Calculated properties

With PET-OMat-S (machine-learned potential), we obtain for Cd3Be2S4Te (R3m) a volume of the conventional unit cell (hexagonal axes) of 692.4 Å³ and a number of formula units Z of 3. With r²SCAN+rVV10, we obtain for Li2Nb2Rh2TlIn (P-4m2) a volume of the conventional unit cell (8 atoms) of 125.8 Å³. Calculations on AgFeC2O6 (R-3) with r²SCANh yield a volume of the conventional unit cell (hexagonal axes, 30 atoms) of 323.7 Å³. Calculations on IrTiTa2O8 (Imm2) with PET-OMat-S (machine-learned potential) yield a volume of the conventional unit cell of 277.3 Å³ and a number of formula units Z of 2. Calculations on BiCsSTe (R3m) with LDA yield a volume of the conventional unit cell (hexagonal axes) of 404.7 Å³, a number of atoms in the cell of 12 and a volume per atom of 33.73 Å³. Calculations on SrCdSe2 (P3m1) with r2SCAN yield a volume of the conventional unit cell (Z = 1) of 122.2 Å³ and a volume per atom of 30.55 Å³. With r²SCAN+SOC, we obtain for Al5Ag (Pmmm) a volume of the conventional unit cell of 97.29 Å³ and a number of formula units Z of 1. With MS1, we obtain for GaZnTiTa (I-4m2) a volume of the conventional unit cell (8 atoms) of 123.3 Å³. With LDA, we obtain for AlIn3As3Sb (Pm) a volume of the conventional unit cell of 221.6 Å³, a number of formula units Z of 1 and a volume per atom of 27.71 Å³. Calculations on Sn5GeSi4 (Imm2) with PET-OMat-S (machine-learned potential) yield a volume of the conventional unit cell of 564.5 Å³ and a number of atoms in the cell of 20. Calculations on Sc4SbTe4 (C2/m) with r²SCAN+rVV10 yield a volume of the conventional unit cell (18 atoms) of 495.4 Å³ and a volume per atom of 27.52 Å³. With PBEsol, we obtain for NdNaO2 (R-3m) a volume of the conventional unit cell (hexagonal axes, 12 atoms) of 176.7 Å³ and a volume per atom of 14.73 Å³.